Computed values

r2SCAN predicts that Mg4Pd3 in R-3 has a Vzz(Pd) of 2.43 ×10²¹ V/m², an EFG asymmetry parameter η at the Pd site of 0.90, a modulus of the palladium nuclear quadrupole coupling e²Qq/h of 38.7 MHz and a position of the highest-frequency peak in the palladium NQR spectrum of 10.4 MHz.
r2SCAN+rVV10 gives BaMg5Bi4 in P-3m1 a Vzz(Ba) of -2.86 ×10²¹ V/m², an EFG asymmetry parameter η at the Ba site of 0.00, a modulus of the barium nuclear quadrupole coupling e²Qq/h of 16.3 MHz and a position of the highest-frequency peak in the barium NQR spectrum of 8.16 MHz.
r2SCAN predicts that BaMg2F7 in Cmmm has a Vzz(Ba) of 12.3 ×10²¹ V/m², an EFG asymmetry parameter η at the Ba site of 0.43, a modulus of the barium nuclear quadrupole coupling e²Qq/h of 70.1 MHz, a position of the highest-frequency peak in the barium NQR spectrum of 36.1 MHz, a Vzz(Mg) of 1.50 ×10²¹ V/m² and an EFG asymmetry parameter η at the Mg site of 0.93.
r2SCAN+U predicts that F₆NpZn in Fm3̄m, cubic has a Vzz(Zn) of 0.00 ×10²¹ V/m², a Vzz(Np) of 0.00 ×10²¹ V/m², a Vzz(F) of 8.35 ×10²¹ V/m² and an EFG asymmetry parameter η at the F site of 0.00.
r2SCAN predicts that Ba8NiPdAu2 in P2/m has a Vzz(Ni) of -1.22 ×10²¹ V/m², an EFG asymmetry parameter η at the Ni site of 0.01, a modulus of the nickel nuclear quadrupole coupling e²Qq/h of 4.77 MHz, a position of the highest-frequency peak in the nickel NQR spectrum of 2.38 MHz, a Vzz(Pd) of -2.88 ×10²¹ V/m² and an EFG asymmetry parameter η at the Pd site of 0.61.
r2SCAN gives Ca₂F₂Po in I4/mmm, tetragonal a Vzz(F) of -0.24 ×10²¹ V/m² and an EFG asymmetry parameter η at the F site of 0.00.
r2SCAN gives PtSbSe in P3m1, trigonal a Vzz(Sb) of 7.77 ×10²¹ V/m², an EFG asymmetry parameter η at the Sb site of 0.00, a modulus of the antimony nuclear quadrupole coupling e²Qq/h of 102 MHz, a position of the highest-frequency peak in the antimony NQR spectrum of 30.6 MHz, a Vzz(Se) of 5.65 ×10²¹ V/m² and an EFG asymmetry parameter η at the Se site of 0.00.
r2SCAN predicts that AgAlGa in P3m1, trigonal has a Vzz(Al) of -1.31 ×10²¹ V/m², an EFG asymmetry parameter η at the Al site of 0.00, a modulus of the aluminum nuclear quadrupole coupling e²Qq/h of 4.63 MHz and a position of the highest-frequency peak in the aluminum NQR spectrum of 1.39 MHz.
r2SCAN+rVV10 gives CaRhSrZn in R3m, rhombohedral a Vzz(Sr) of -1.33 ×10²¹ V/m², an EFG asymmetry parameter η at the Sr site of 0.00, a modulus of the strontium nuclear quadrupole coupling e²Qq/h of 9.84 MHz, a position of the highest-frequency peak in the strontium NQR spectrum of 1.64 MHz, a Vzz(Ca) of 0.04 ×10²¹ V/m² and a Vzz(Rh) of 3.59 ×10²¹ V/m².
r2SCAN predicts that Bi₂Pd₈Sn in Immm, orthorhombic has a Vzz(Sn) of -3.67 ×10²¹ V/m², an EFG asymmetry parameter η at the Sn site of 0.68, a Vzz(Bi) of -19.3 ×10²¹ V/m², an EFG asymmetry parameter η at the Bi site of 0.46, a modulus of the bismuth nuclear quadrupole coupling e²Qq/h of 197 MHz and a position of the highest-frequency peak in the bismuth NQR spectrum of 32.3 MHz.
r2SCAN gives Y2(SeO4)3 in R-3c a Vzz(Y) of 0.79 ×10²¹ V/m², an EFG asymmetry parameter η at the Y site of 0.00, a Vzz(Se) of 1.50 ×10²¹ V/m² and an EFG asymmetry parameter η at the Se site of 0.22.
r2SCAN+rVV10 gives AlCsPo₂ in C2/c, monoclinic a Vzz(Cs) of 3.43 ×10²¹ V/m², an EFG asymmetry parameter η at the Cs site of 0.95, a modulus of the cesium nuclear quadrupole coupling e²Qq/h of 0.284 MHz, a position of the highest-frequency peak in the cesium NQR spectrum of 0.055 MHz, a Vzz(Al) of 0.37 ×10²¹ V/m² and an EFG asymmetry parameter η at the Al site of 0.45.
r2SCAN+rVV10 predicts that NaSc₅Te₈ in C2/m, monoclinic has a Vzz(Na) of -0.36 ×10²¹ V/m², an EFG asymmetry parameter η at the Na site of 0.48, a modulus of the sodium nuclear quadrupole coupling e²Qq/h of 0.906 MHz and a position of the highest-frequency peak in the sodium NQR spectrum of 0.470 MHz.
r2SCAN predicts that GeInS₅Sr₂ in Cmc2₁, orthorhombic has a Vzz(In) of -7.08 ×10²¹ V/m², an EFG asymmetry parameter η at the In site of 0.91, a modulus of the indium nuclear quadrupole coupling e²Qq/h of 132 MHz, a position of the highest-frequency peak in the indium NQR spectrum of 20.5 MHz, a Vzz(Ge) of -7.37 ×10²¹ V/m² and an EFG asymmetry parameter η at the Ge site of 0.46.
r2SCAN gives Ag3PSe4 in P-43n a Vzz(Ag) of 12.4 ×10²¹ V/m², an EFG asymmetry parameter η at the Ag site of 0.00, a Vzz(P) of 0.00 ×10²¹ V/m², a Vzz(Se) of 43.7 ×10²¹ V/m² and an EFG asymmetry parameter η at the Se site of 0.00.
r2SCAN+rVV10 gives BiNaSe₃Sr in P2₁/m, monoclinic a Vzz(Na) of 0.161 ×10²¹ V/m², an EFG asymmetry parameter η at the Na site of 0.43, a modulus of the sodium nuclear quadrupole coupling e²Qq/h of 0.404 MHz, a position of the highest-frequency peak in the sodium NQR spectrum of 0.208 MHz, a Vzz(Sr) of -1.12 ×10²¹ V/m² and an EFG asymmetry parameter η at the Sr site of 0.08.